DFT results

| formula | space group | system | theory | remark | result |
|---|---|---|---|---|---|
| Ti8FeNi3 | P4/mmm | - | DFT-r2SCAN | - | bulk elastic modulus 154 GPa |
| SiSeS | Ima2, #46 | - | r2SCAN+rVV10 | - | mean atomic volume 26.4 Å3/atom |
| Ba2Mn2OSe2F2 | I4/mmm, #139 | (103) slab, MnO termination above Se, from the bulk band edges | DFT-r2SCAN | - | E_vac − E_CBM 2.32 eV |
| HfZr5Ru4 | P4/mmm, #123 | - | MACE-MPA-0 (machine-learned potential) | - | mean atomic volume 18.5 Å3/atom |
| film of V3Sb(110) on Ga2AsP(100) [zincblende (110)] | - | - | r2SCAN+rVV10 with HSE06 band edges | this method failed a lab check: a barrier's change between two metals on one substrate | n-SBH 1.30 eV; p-SBH 0.46 eV |
| Cs2SrPb(CO3)TeF2 | P-6m2, #187 | - | DFT-r2SCAN | - | theoretical Eg (direct) 1.90 eV |
| Li3Cl2At | Imm2, #44 | biaxial ε∥ = -1.2%, (001) plane | DFT-r2SCAN | - | mean atomic volume 24.9 Å3/atom |
| YSnSi | Cmcm, #63 | - | DFT-r2SCAN | - | C11 143 GPa; C12 55.6 GPa; C13 59.6 GPa; C22 84.1 GPa; C23 40.1 GPa; C33 152 GPa |
| Cu(001) on CeO2(111) (fluorite structure) | - | - | r2SCAN+rVV10 | - | equilibrium interfacial distance d0 1.66 angstrom |
| Rb2MgCdF6 | Fm-3m, #225 | biaxial ε∥ = -1%, (001) plane | DFT-PBEsol | - | strain-induced change in total energy 1.375 meV/atom; average of the two in-plane principal stresses (tension taken as positive) -1.442 GPa |
| ScSiO3 | C2/m, #12 | - | DFT-r2SCAN | - | ρ 3.40 g/cm³; E_compound − E_competing phases 43 meV/atom; atomization energy per atom 6.72 eV atom⁻¹ |
| Zr2NiRuSb2 | I-42d | - | DFT-r2SCAN | - | Sb 5s PDOS per atom integrated over occupied states 1.5; barycentre of the filled part of the Sb 5s band referenced to the valence band edge Ev -10.01 eV; Sb 5p PDOS per atom integrated over occupied states 3.6; barycentre of the filled part of the Sb 5p band referenced to the valence band edge Ev -3.44 eV |
| La2AgSbS5 | Cmc21, #36 | - | r2SCAN shifted to the HSE06 gap | - | theoretical E_onset − Eg 0.19 eV; direct absorption edge (α = 10 μm⁻¹) 1.61 eV; 589 nm absorption coefficient due to k-conserving transitions 10 per μm; theoretical maximum power conversion efficiency of a 0.5 μm thick solar cell from direct absorption 23.7 % |
| Mg2VPd9 | P4/mmm | - | DFT-r2SCAN | - | theoretical bandgap 0.00 eV |
| Ti6Mn6Co3Ga2Si | P-3m1 | - | DFT-r2SCAN | - | total magnetic moment per atom 0.28 μ_B/atom |
| TiRhZnIn | F-43m, #216 | - | DFT-r2SCAN | metallic, and in good metals electrons carry most of the heat | B/G ratio 7.69; longitudinal sound velocity 4.50 km s⁻¹; transverse sound velocity 1.50 km s⁻¹; mean sound speed 1.70 km s⁻¹; ΘD 202 K; minimal lattice thermal conductivity (k_min) 0.66 W m⁻¹ K⁻¹ |
| Cu6AlSn | Pmm2, #25 | - | DFT-r2SCAN | - | absorption cross section per unit volume of a small sphere in water from 400 to 700 nm 22 μm²/μm³; absorption cross section per unit volume of a small sphere in water from 700 to 1350 nm 1.6 μm²/μm³ |
| CsRbAg2HfSe4 | P2, #3 | neutral silver vacancy (V_{Ag}) (site 1 of 2), relative to the pure elements, supercell of 36 atoms | DFT-r2SCAN | - | formation energy 1.32 eV |
| Y6BiO12 | R-3, #148 | under uniaxial strain of -1.6% in the [0001] direction | HISS | - | theoretical bandgap 0.00 eV |
| alpha-ditantalum carbide | - | holes | r2SCAN + SOC | The undoped crystal's own electrons and holes change the coefficient by 10 μV/K or more up to 10²¹ per cm³ at 300 K, up to 10²¹ at 600 K and up to 10²¹ at 900 K, and the second set's often at heavier doping and lower temperature too. Those values, of which some even have their sign reversed, hang on the overlap, and on giving electrons and holes the same relaxation time. r2SCAN can close a real gap. HSE06 gives these bands no gap | thermoelectric power (TEP) at 300 K with doping of 1e+18 per cubic centimetre -27 μV/K; thermoelectric power (TEP) at 300 K with doping of 1e+19 per cubic centimetre -27 μV/K; thermoelectric power (TEP) at 300 K with doping of 1e+20 per cubic centimetre -27 μV/K; thermoelectric power (TEP) at 300 K with doping of 1e+21 per cubic centimetre -31 μV/K |
| YIrPO | P4/nmm | - | rSCAN | - | DOS within ~0.2 eV of EF 0.217 states/eV per atom |
| SrAl4O7 (strontium dialuminate) | Pmn21, #31 | - | r2SCAN shifted to the HSE06 gap | - | direct absorption edge (α = 1 μm⁻¹) 6.27 eV; theoretical E_onset − Eg 0.50 eV; direct absorption edge (α = 10 μm⁻¹) 7.05 eV; 589 nm absorption coefficient due to k-conserving transitions 0.00 per μm; theoretical maximum power conversion efficiency of a 0.5 μm thick solar cell from direct absorption 0.0 % |
| La3ZnGa | Cmcm | - | DFT-r2SCAN | - | average QTAIM atomic volume of La 28.7 Å3; average QTAIM atomic volume of Zn 27.3 Å3; average QTAIM atomic volume of Ga 31.0 Å3 |
| ZnVF6 | C2/m, #12 | - | DFT-HSE06 | - | theoretical Eg (direct) 3.35 eV |